DFT results

With r²SCAN, we obtain for orthorhombic MnY2S4 (space group Cmc21) an energy above hull of 37 meV/atom, a cohesive energy of 5.33 eV/atom and a density of 3.97 g/cm³. As measured, it has a density of 3.94 g/cm³ (MnY2S4 type).
Calculations on double perovskite TmBa2SbO6 with r²SCAN (remark: 4f levels left out) yield an energy above hull of 0.0 meV/atom, a density of 7.49 g/cm³ and a formation energy with spin-orbit coupling of -2.990 eV/atom.
With r2SCAN+rVV10, we obtain for K4AuHI2 (space group P2/m) an energy above hull of 80 meV/atom, a cohesive energy of 2.50 eV/atom, a density of 3.45 g/cm³ and a formation energy with spin-orbit coupling of -0.887 eV/atom.
With r²SCAN, we obtain for rhombohedral BaZn2As2O8 (space group R-3) an energy above hull of 13 meV/atom, a cohesive energy of 4.45 eV/atom and a density of 5.32 g/cm³.
Calculations on Cs2MgCd2Te4 (space group C2/m) with r2SCAN+rVV10 yield an energy above hull of 38 meV/atom, a cohesive energy of 2.74 eV/atom, a density of 5.25 g/cm³ and a formation energy with spin-orbit coupling of -0.947 eV/atom.
Calculations on triclinic C12H13N3O2S (space group P-1) with r2SCAN+rVV10 yield an energy above hull of 214 meV/atom, a cohesive energy of 4.87 eV/atom and a density of 1.50 g/cm³.
Calculations on triclinic C16H18O6 (space group P-1) with r2SCAN+rVV10 yield an energy above hull of 178 meV/atom, a cohesive energy of 4.91 eV/atom and a density of 1.48 g/cm³.
Calculations on rhombohedral UCa3O6 (space group R-3) with r²SCAN yield an energy above hull of 0.0 meV/atom, a cohesive energy of 6.30 eV/atom, a density of 4.95 g/cm³ and a formation energy with spin-orbit coupling of -3.449 eV/atom. Experiment gives UCa3O6 (phase not stated) a formation enthalpy of -3305.4 kJ/mol (298.15 K, solution calorimetry).
With r²SCAN, we obtain for HgAt2O6 (space group P21) an energy above hull of 0.0 meV/atom, a density of 8.65 g/cm³ and a formation energy with spin-orbit coupling of -0.254 eV/atom.
Calculations on C16H26Cl2CoN2O2 (space group P-1) with r2SCAN+rVV10 yield an energy above hull of 126 meV/atom, a cohesive energy of 4.49 eV/atom and a density of 1.55 g/cm³.
Calculations on cubic PaHg2TlCl6 (space group Fm-3m) with r2SCAN+rVV10 yield an energy above hull of 107 meV/atom, a cohesive energy of 3.32 eV/atom, a density of 4.85 g/cm³ and a formation energy with spin-orbit coupling of -1.429 eV/atom.
Calculations on triclinic GaInZnSe3S (space group P1) with r2SCAN+rVV10 yield an energy above hull of 12 meV/atom, a cohesive energy of 3.42 eV/atom and a density of 4.99 g/cm³.
With r2SCAN+rVV10, we obtain for monoclinic ScKI4 (space group C2/c) an energy above hull of 61 meV/atom, a cohesive energy of 3.29 eV/atom, a density of 3.32 g/cm³ and a formation energy with spin-orbit coupling of -1.444 eV/atom.
Calculations on monoclinic IrCaF5 (space group C2/c) with r²SCAN yield an energy above hull of 57 meV/atom, a cohesive energy of 4.61 eV/atom, a density of 5.15 g/cm³ and a formation energy with spin-orbit coupling of -2.681 eV/atom.
Calculations on Ba3GdLuS6 (space group R-3c) with r2SCAN+rVV10 yield an energy above hull of 0.0 meV/atom, a cohesive energy of 5.57 eV/atom and a density of 5.21 g/cm³.
Calculations on triclinic C16H28Cl6MnN4 (space group P-1) with r2SCAN+rVV10 yield an energy above hull of 107 meV/atom, a cohesive energy of 4.35 eV/atom and a density of 1.62 g/cm³.
With r²SCAN, we obtain for monoclinic Ca2O2F2 (space group C2/m) an energy above hull of 27 meV/atom, a cohesive energy of 5.11 eV/atom and a density of 3.23 g/cm³.
Calculations on monoclinic TiK2S3 (space group C2/c) with r2SCAN+rVV10 yield an energy above hull of 0.0 meV/atom, a cohesive energy of 4.27 eV/atom and a density of 2.37 g/cm³.
With r2SCAN+rVV10, we obtain for triclinic C16H18Cu3N2O18P4 (space group P-1) an energy above hull of 209 meV/atom, a cohesive energy of 4.95 eV/atom and a density of 2.36 g/cm³.
With r2SCAN+rVV10, we obtain for monoclinic AuCeCsS3 (space group P21/m) an energy above hull of 71 meV/atom, a cohesive energy of 4.46 eV/atom, a density of 5.47 g/cm³ and a formation energy with spin-orbit coupling of -1.429 eV/atom.
Calculations on rhombohedral Rb3B6O10Br (space group R3m) with r²SCAN yield an energy above hull of 4 meV/atom, a cohesive energy of 5.98 eV/atom and a density of 3.36 g/cm³.
With r2SCAN+rVV10, we obtain for orthorhombic Pu2OSeBr2 (space group Pmc21) an energy above hull of 74 meV/atom, a cohesive energy of 5.01 eV/atom and a density of 7.72 g/cm³.
Calculations on cubic K2SnCl6 (space group Fm-3m) with r2SCAN+rVV10 yield an energy above hull of 6 meV/atom, a cohesive energy of 3.25 eV/atom, a density of 2.82 g/cm³ and a formation energy with spin-orbit coupling of -1.787 eV/atom. Experimentally, it has a density of 2.71 g/cm³ (cubic) and a formation enthalpy of -1518 kJ/mol (single crystal, 298 K).
Calculations on Fe2SiO4 (space group R-3) with r2SCAN+U yield an energy above hull of 16 meV/atom and a density of 4.82 g/cm³. In the lab, Fe2SiO4 (Pnma) shows a density of 4.3 g/cm³ (293 K).